{"compound": "MgHfN2", "space_group": "I41/amd", "system": "interstitial H", "method": "DD-RSH-CAM", "(+/0) donor level above the valence band [eV]": 2.01, "(+/0) donor level below the conduction band [eV]": 0.00}
{"compound": "AgCuGaInTe₄", "space_group": "I4̄, no. 82", "system": "Sr incorporated on the Ag sublattice (SrAg)", "method": "r²SCAN+rVV10 with HSE06 band edges", "(+/0) donor level above the valence band [eV]": 1.10, "(+/0) donor level below the conduction band [eV]": 0.01}
{"compound": "alpha-Al₂O₃", "system": "Sn incorporated on the Al sublattice (SnAl)", "method": "PBE0", "(+/-) transition level above the valence band [eV]": 6.21}
{"compound": "bixbyite In₂O₃", "space_group": "Ia3̄, no. 206", "system": "complex of the O self-interstitial and Ti incorporated on the In sublattice (Oᵢ–Ti_In)", "method": "PBE0", "(2+/+) double donor level above the valence band [eV]": 0.89, "(+/-) transition level above the valence band [eV]": 2.57}
{"compound": "AgCdCuGeSe₄", "space_group": "I4̄, no. 82", "system": "Mg incorporated on the Cu sublattice (MgCu)", "method": "r²SCAN+rVV10 with HSE06 band edges", "(+/0) donor level above the valence band [eV]": 0.81, "(+/0) donor level below the conduction band [eV]": 0.01}
{"compound": "Zn2SeS", "space_group": "P3m1", "system": "Se on Zn's site, site 1b at 1/3 2/3 0.48", "method": "DFT-HSE06", "(2+/+) double donor level above the valence band [eV]": 0.30, "(2+/+) double donor level below the conduction band [eV]": 2.36, "(+/0) donor level above the valence band [eV]": 0.71, "(+/0) donor level below the conduction band [eV]": 1.95, "(0/2-) transition level above the valence band [eV]": 1.78, "(0/2-) transition level below the conduction band [eV]": 0.88}
{"compound": "C2H5NaO6P2Zn", "space_group": "P21/c", "system": "Cl on O's site, site 4e at 0.38 0.54 0.08", "method": "r²SCAN+rVV10 with HSE06 band edges", "(+/-) transition level above the valence band [eV]": 3.91, "(+/-) transition level below the conduction band [eV]": 2.67}
{"compound": "AgCuCdSiTe4", "space_group": "I-4", "system": "In on Cd's site", "method": "r²SCAN+rVV10 with HSE06 band edges", "(+/0) donor level above the valence band [eV]": 1.00, "(+/0) donor level below the conduction band [eV]": 0.16, "(0/-) acceptor level above the valence band [eV]": 1.11, "(0/-) acceptor level below the conduction band [eV]": 0.06}
{"compound": "BaNbSbO6", "space_group": "P-31c", "system": "interstitial O", "method": "r²SCAN with HSE06 band edges", "(+/0) donor level above the valence band [eV]": 0.99, "(+/0) donor level below the conduction band [eV]": 3.22, "(0/2-) transition level above the valence band [eV]": 3.10, "(0/2-) transition level below the conduction band [eV]": 1.11}
{"compound": "ordered Cd₀.₈Zn₀.₂Se", "space_group": "R3m, no. 160", "system": "Se-on-Zn antisite (SeZn)", "method": "r²SCAN+rVV10 with HSE06 band edges", "(+/0) donor level above the valence band [eV]": 0.29, "(+/0) donor level below the conduction band [eV]": 1.28, "(0/-) acceptor level above the valence band [eV]": 1.48, "(0/-) acceptor level below the conduction band [eV]": 0.09}
{"compound": "amorphous O-Ti (33.3 at.% Ti, balance O)", "system": "Cl incorporated on the O site (ClO), mean over sites", "method": "DFT-HSE06", "remark": "this method failed its lab check; a learned potential made the glass", "(+/0) donor level above the valence band [eV]": 3.59, "(+/0) donor level below the conduction band [eV]": 0.65, "(0/-) acceptor level above the valence band [eV]": 3.60, "(0/-) acceptor level below the conduction band [eV]": 0.64}
{"compound": "4H-CSi", "space_group": "P6₃mc, no. 186", "system": "complex of a Si-on-C antisite and Cl incorporated on the C sublattice (SiC–ClC)", "method": "DFT-r2SCAN", "(3+/2+) triple donor level above the valence band [eV]": 1.35, "(2+/+) double donor level above the valence band [eV]": 1.81, "(+/0) donor level above the valence band [eV]": 2.08, "(0/-) acceptor level above the valence band [eV]": 2.38}